r2SCAN meta-GGA run on Zr4Ga2S (zirconium gallium sulfide) in Pbam, (201) facet finished: surface energy = 1.15 J/m²